BaRhPdSb₂ (space group #129) by r²SCAN => principal EFG component Vzz at the Ba site 0.38 ×10²¹ V/m², asymmetry parameter of the electric field gradient at Ba 0.00, magnitude of the Ba quadrupole coupling constant 2.17 MHz, highest Ba NQR frequency 1.08 MHz, principal EFG component Vzz at the Rh site 0.55 ×10²¹ V/m², asymmetry parameter of the electric field gradient at Rh 0.00
BeGeN2 (space group I-42d), interstitial H, in the growth that favours it most by r2SCAN with HSE06 band edges (remark: further charges may be stable) => formation energy at the VBM for charge state +1 -0.21 eV, formation energy at the VBM for charge state -1 6.39 eV